Calculated properties

Compound; Symmetry; Case; Functional; Remark; Result
Au5Si2Bi2; P-1; -; r2SCAN; -; "interband ε_2 at 3 eV 12; interband ε_2 at 5 eV 6.8"
KBe2B2O4(BO3); Pmn21; -; HSE06; -; theoretical band gap 6.72 eV
YGe/6H-SiC(0001) metal-semiconductor junction; -; -; r2SCAN; -; interface energy 1.69 J/m²
Mg7Si8O22(O2); C2/m; -; r2SCAN; -; "m_e* (DOS) 10 mₑ; effective DOS N_c (T = 300 K) 7.9e+20 per cm³; CB1–CB2 separation 0.82 eV; DOS effective mass m*_DOS (holes) 24 mₑ; 300 K effective density of valence-band states N_V 3e+21 per cm³; E(VB) − E(VB−1) 0.70 eV"
CuSi2 (copper silicide); Fm-3m; -; PET-OMat-S (machine-learned potential); -; softest optical mode frequency at q = 0 (negative if unstable) 210.3 cm-1
KSr2Cd2Sb3 (potassium strontium cadmium antimonide); Pnma; -; r²SCAN+rVV10; -; "V_zz(K) 2.07 ×10²¹ V/m²; potassium electric field gradient (EFG) asymmetry parameter 0.48; absolute value of eQV_zz/h at the potassium nucleus 3.02 MHz; highest ν_NQR(K) 1.57 MHz"
amorphous Ti0.8Ca0.2O1.8 on Si; -; -; r²SCAN with hybrid band edges; "a learned potential made the glass; this method failed its lab check"; "electron injection barrier 0.418 eV; hole injection barrier 3.389 eV"
Rh2Co5; R-3m; Ir substituting for Co (site 1 of 3), 20% Ir; MVS; -; "near-Fermi-level density of states (DOS, window half-width ≈ 0.4 eV) 1.064 states/eV per atom; spin polarization P close to the Fermi level -46.18 %; total spin moment m_s of the cell 9.066 μ_B; maximum atom-resolved spin moment 2.007 μ_B"
intermetallic LiCa2Al; Fm-3m; -; r2SCAN; -; volume per atom 27.6 Å^3/atom
Cs3K2P4 (cesium potassium phosphide); C2/m; -; HSE06; -; theoretical band gap 0.60 eV
intermetallic AgAl3; R-3m; -; r2SCAN; metallic, and in good metals electrons carry most of the heat; "B/G ratio 2.54; longitudinal sound velocity v_L 5.56 km s⁻¹; shear wave velocity 2.82 km s⁻¹; average sound velocity 3.16 km s⁻¹; Θ_D 372 K; κ_L,min 0.97 W/(m·K)"
MgZnO2; Pna21; -; r2SCAN; -; "root-mean-square displacement of oxygen atoms along a at 298 K 0.079 Å; rms displacement of O along the b axis at 298 K 0.079 Å; r.m.s. amplitude of thermal vibration of O along the c-axis at T = 298 K 0.084 Å"